Computed values

According to GGA-PBEsol, YRu2Si2 in I4/mmm has a lowest zone-centre optic mode frequency (negative when imaginary) of 142.3 cm⁻¹, a directionally averaged linear coefficient of thermal expansion (CTE) at 300 K of 6.632 ppm/°C, a thermodynamic Grüneisen parameter γth at 300 K of 1.433, a Cp at 300 K of 112.20 J/(mol K) and a S_298.15 of 132.30 J/(mol K).